Q: What does r2SCAN give for Hf3Co8Cu(10-14) in R3m, #160?
A: The surface energy γ is 2.5 J/m^2.

Task: estimate the r2SCAN result for Y12Co6Te in Im-3, #204.
Answer: bulk modulus K 52 GPa

Q: What does r2SCAN give for Ca2NiPt3Sb4 in P-4m2, #115?
A: The EFG V_zz (Ca) is 0.61 ×10²¹ V/m², the (V_xx − V_yy)/V_zz at the Ca site is 0.38, the magnitude of e²qQ/h at the Ca site is 0.597 MHz, the maximum calcium nuclear quadrupole resonance (NQR) frequency is 0.126 MHz, the EFG V_zz (Ni) is -0.61 ×10²¹ V/m² and the (V_xx − V_yy)/V_zz at the Ni site is 0.00.

Task: estimate the r2SCAN+U result for Ba2CoGe2O7 in P-421m, #113 (T = 300 K).
Answer: lattice thermal conductivity (κ_l) along [100] 2.3 W m-1 K-1, lattice thermal conductivity along the b axis 2.3 W m-1 K-1 and lattice part of the thermal conductivity along c 1.9 W m-1 K-1

Q: What does MACE-MPA-0 (machine-learned potential) give for Ba3Sc2O7 in I4/mmm, #139?
A: The G_VRH is 39.52 GPa, the modulus of elasticity (Hill average) is 104.0 GPa, the C11 is 181.9 GPa, the C12 is 60.40 GPa, the C13 is 55.20 GPa and the C33 is 147.0 GPa.

Task: estimate the r2SCAN result for In2HfF6 in P-3m1.
Answer: magnitude of e²qQ/h at the Hf site 236 MHz, maximum hafnium nuclear quadrupole resonance (NQR) frequency 50.5 MHz, EFG V_zz (F) 6.52 ×10²¹ V/m² and (V_xx − V_yy)/V_zz at the F site 0.00

Task: estimate the HSE06 result for a Hg monovacancy (VHg) in ordered Mg0.8Hg0.2S in R3m, #160 (remark: further charges may be stable).
Answer: (2+/0) defect level above the top of the valence band 0.42 eV, (2+/0) defect level below the bottom of the conduction band 1.86 eV, (0/2−) defect level above the top of the valence band 1.14 eV and (0/2−) defect level below the bottom of the conduction band 1.15 eV

Q: What does HSE06 give for the Sb–vacancy complex (SbSn–VO) in cassiterite (stannic oxide)?
A: The metastable (3+/2+) defect level above the top of the valence band is 1.66 eV, the metastable (3+/2+) defect level below the bottom of the conduction band is 1.18 eV, the metastable (2+/+) defect level above the top of the valence band is 1.55 eV and the metastable (2+/+) defect level below the bottom of the conduction band is 1.29 eV.

Task: estimate the r2SCAN+rVV10 result for TiAl3 (101)/Co2MnSi (211).
Answer: work of separation 4.02 J/m^2, minimum distance across the interface d_min 2.25 Å and work function of TiAl3 minus that of Co2MnSi 0.125 eV

Task: estimate the BLYP result for Cd3SSe2 in P3m1, #156.
Answer: theoretical minimum direct energy gap 0.552 eV

Q: What does r2SCAN+U give for MnScPaO6 in P312, #149?
A: The formation energy from the elements is -3.2 eV per atom.

Q: What does r2SCAN+rVV10 give for P-6m2 WC(10-11) on P-3m1 Ag2BaS2(0001)?
A: The minimum distance across the interface d_min is 2.58 Å and the interface dipole Δ is 0.733 eV.

Task: estimate the r2SCAN result for ScNiPt2 in P4/mmm, #123 (remark: metallic, and in good metals electrons carry most of the heat).
Answer: bulk-to-shear modulus ratio 2.03, longitudinal sound velocity v_L 4.86 km/s, transverse sound velocity 2.65 km/s, Debye sound velocity v_D 2.95 km/s, Debye temperature θ_D 359 K and minimal lattice thermal conductivity (k_min) 0.94 W m-1 K-1

Task: estimate the r2SCAN result for CsSbO2 in C2/c, #15.
Answer: splitting of the top two valence bands 0.97 eV

Q: What does r2SCAN+rVV10 give for Ta3WSe2S6 in Imm2, #44?
A: The electronic DOS at the Fermi energy is 0.25 per eV per atom.

Q: What does r2SCAN give for Sc3CP in Cmcm?
A: The N(E) within ~0.2 eV of E_F is 0.748 states/eV per atom, the G_VRH is 75.02 GPa, the modulus of elasticity (Hill average) is 184.3 GPa, the Poisson's ratio (Hill) is 0.228, the polycrystalline P-wave velocity is 7.746 km/s and the v_t (polycrystal) is 4.596 km/s.

Task: estimate the r2SCAN with HSE06 band edges result for a Zr-on-Zn antisite defect (ZrZn) in wurtsalt ZnZrN2 (remark: further charges may be stable).
Answer: unpaired-spin count for q = +2 0.00 and unpaired-spin count for q = +1 1

Task: estimate the r2SCAN+rVV10 result for GdNbO4 (22-1)/Bi4O7 (010).
Answer: work of separation 1.22 J/m^2, minimum distance across the interface d_min 2.31 Å and interface dipole Δ 1.70 eV

Task: estimate the r2SCAN+rVV10 result for stibnite Sb2S3 in Pnma (at 300 K).
Answer: κ-weighted median phonon group velocity for transport along the least conductive direction 1.4 km/s and median relaxation time of heat-carrying phonons along the lowest-κ direction 22 ps

Task: estimate the r2SCAN with HSE06 band edges result for a vanadium substitutional on Mg in Mg6Se5S in C2/m, #12 (4i site at (0.26, 0, 0.75), under the growth conditions most favorable for the defect).
Answer: defect formation energy ΔH_D,q (q = +3, E_F = E_V) -0.55 eV, defect formation energy ΔH_D,q (q = +2, E_F = E_V) -0.80 eV, defect formation energy ΔH_D,q (q = +1, E_F = E_V) -0.65 eV, defect formation energy ΔH_D,q (q = 0, E_F = E_V) 0.36 eV and defect formation energy ΔH_D,q (q = -1, E_F = E_V) 3.76 eV

Task: estimate the r2SCAN+SOC result for holes in the valence band of BaNbVO6 in P3, #143.
Answer: Seebeck coefficient at 900 K and a carrier concentration of 1e+18 cm⁻³ 842 μV/K, Seebeck coefficient at 900 K and a carrier concentration of 1e+19 cm⁻³ 644 μV/K, Seebeck coefficient at 900 K and a carrier concentration of 1e+20 cm⁻³ 446 μV/K and Seebeck coefficient at 900 K and a carrier concentration of 1e+21 cm⁻³ 256 μV/K

Task: estimate the r2SCAN+D4 result for C17H17O2N in P-1, #2.
Answer: bulk modulus K 9 GPa

Q: What does r2SCAN give for LiGd2OsO6 in P21/c, #14?
A: The mean atoms-in-molecules (AIM) basin volume for Li is 2.9 Å^3, the mean atoms-in-molecules (AIM) basin volume for Gd is 14.0 Å^3, the mean atoms-in-molecules (AIM) basin volume for Os is 10.4 Å^3 and the mean atoms-in-molecules (AIM) basin volume for O is 12.5 Å^3.

Q: What does r2SCAN+rVV10 give for Mn3PtS8 in R-3m, #166 (T = 300 K)?
A: The frequency ω at which the normalized cumulative κ_L reaches 50% is 61 1/cm and the frequency ω at which the normalized cumulative κ_L reaches 90% is 116 1/cm.

Task: estimate the HSE06 result for BaSbO3 in C2/m, #12 (remark: doubtful).
Answer: m_h* (harmonic average over directions) 0.600 m_0

Q: What does r2SCAN with HSE06 band edges give for Si vacancy in BaSi6ON8 in Imm2 (site 4d at 0 0.34 0.46, in the growth that favours it most)?
A: The formation energy (E_F = E_g/2) is 6.80 eV.

Task: estimate the r2SCAN+rVV10 result for RbGdMnTe3 in Cmcm.
Answer: a-axis hole mass m_h,a 0.87 m_0, b-axis hole effective mass 1.2 m_0 and hole effective mass along c 4.0 m_0

Task: estimate the r2SCAN+U result for Ba3MgW2O9 in C2, #5.
Answer: bulk-to-shear modulus ratio 1.82, longitudinal sound velocity v_L 5.61 km/s, transverse sound velocity 3.16 km/s, Debye sound velocity v_D 3.51 km/s, Debye temperature θ_D 439 K and minimal lattice thermal conductivity (k_min) 1.2 W m-1 K-1

Q: What does r2SCAN give for cerium fluorosulfide in P4/nmm, #129?
A: The number of electrons in occupied 2p states per F atom is 5.5 and the F 2p-band center vs. VBM (occupied states) is -6.77 eV.

Task: estimate the r2SCAN result for Ta3W3B4 in Amm2.
Answer: 400–700 nm absorption cross section per volume of a sphere in water in the small-particle limit 11 μm²/μm³ and 700–1350 nm absorption cross section per volume of a sphere in water in the small-particle limit 4.5 μm²/μm³

Q: What does r2SCAN+rVV10 give for RbGd2CuTe4 in Cmcm, #63?
A: The mean atomic volume is 32 A^3/atom.

Q: What does HSE06+SOC give for conduction-band electrons in ordered Bi2Se0.5S2.5 in C2/m, #12?
A: The Seebeck coefficient at 300 K and a carrier concentration of 1e+18 cm⁻³ is -398 μV/K, the Seebeck coefficient at 300 K and a carrier concentration of 1e+19 cm⁻³ is -205 μV/K and the Seebeck coefficient at 300 K and a carrier concentration of 1e+20 cm⁻³ is -72 μV/K.